First-principles data

According to DFT-r2SCAN, Mg7Zr in Fm-3m has a d ln M/d ln V of 1.11 and a bulk modulus of 46.2 GPa.

At the DFT-r2SCAN level, TaFeIrZn in F-43m shows a d ln M/d ln V of 2.13 and a bulk modulus of 201 GPa.

According to DFT-r2SCAN, KRu4O8 in I4/m has a d ln M/d ln V of 0.63 and a bulk modulus of 141 GPa.

At the DFT-r2SCAN level, Ir2NiSi in I4/mcm shows a d ln M/d ln V of 3.55 and a bulk modulus of 276 GPa.

At the DFT-r2SCAN level, Zr3C2 in R-3m shows a d ln M/d ln V of 0.02 and a bulk modulus of 141 GPa.

According to DFT-r2SCAN, Fe6NiP4 in P-6m2 has a d ln M/d ln V of 2.21 and a bulk modulus of 143 GPa.

According to DFT-r2SCAN, NbVSnC in P-3m1 has a d ln M/d ln V of 11.5 and a bulk modulus of 158 GPa.

According to DFT-r2SCAN, Y2FeAu in P4/mmm has a d ln M/d ln V of 0.74 and a bulk modulus of 75.9 GPa.

At the DFT-r2SCAN level, Y2Ni in C2/m shows a d ln M/d ln V of -2.43 and a bulk modulus of 51.7 GPa.

According to DFT-r2SCAN, Zr2Co2Ni in Immm has a d ln M/d ln V of 4.45 and a bulk modulus of 151 GPa.

According to DFT-r2SCAN, CoPd5 in R32 has a d ln M/d ln V of -0.11 and a bulk modulus of 176 GPa.

At the DFT-r2SCAN level, Ba2Mg3Zn in R-3m shows a d ln M/d ln V of -3.88 and a bulk modulus of 24.2 GPa.

According to DFT-r2SCAN, Y2CoIr2 in Immm has a d ln M/d ln V of 0.73 and a bulk modulus of 135 GPa.

At the DFT-r2SCAN level, BaNiCrS3 in Cmcm shows a d ln M/d ln V of 0.90 and a bulk modulus of 60.5 GPa.

At the DFT-r2SCAN level, Sc2Zr3Al3 in Pm shows a d ln M/d ln V of 1.37 and a bulk modulus of 89.0 GPa.

At the DFT-r2SCAN level, Zr6FeAl2H10 in P-62c shows a d ln M/d ln V of 1.22 and a bulk modulus of 127 GPa.

According to DFT-r2SCAN, NbCrGaC in P-6m2 has a d ln M/d ln V of 1.35 and a bulk modulus of 169 GPa.

Experimentally, CeBe13 (Fm-3c) has a bulk modulus of 88.5 GPa (NaZn13 type). At the DFT-r2SCAN level, CeBe13 in Fm-3c shows a d ln M/d ln V of 2.41 and a bulk modulus of 106 GPa.

According to DFT-r2SCAN, Ba8Au2Ge in Cm has a d ln M/d ln V of 0.61 and a bulk modulus of 10.7 GPa.

According to r2SCAN+rVV10, V2MoTe2Se4 in P3m1 has a d ln M/d ln V of 0.47 and a bulk modulus of 30.2 GPa.

According to DFT-r2SCAN, ThMn12 in I-4m2 has a d ln M/d ln V of 0.73 and a bulk modulus of 67.3 GPa.

According to DFT-r2SCAN, TiRhGe in Ima2 has a d ln M/d ln V of 2.62 and a bulk modulus of 185 GPa.

At the DFT-r2SCAN level, Nb2MnRh3 in Cmmm shows a d ln M/d ln V of 1.37 and a bulk modulus of 204 GPa.

At the DFT-r2SCAN level, Sc5Ge2Bi in I4/mcm shows a d ln M/d ln V of 0.10 and a bulk modulus of 76.7 GPa.